Simulation summary

Mg3Ag12Cd3Al2 (#146)
functional: r2SCAN meta-GGA
total magnetization per formula unit: 0.00 μ_B

divanadium pentoxide (#59)
functional: DFT (PBE)
net moment per formula unit: 0.00 μB

Ba2Ni3P4 (Ibam)
functional: DFT (PBE)
magnetic moment: 0.00 μB/formula unit

CaFe2GeO6 (#5)
functional: r2SCAN meta-GGA
magnetic moment: 0.00 μB/formula unit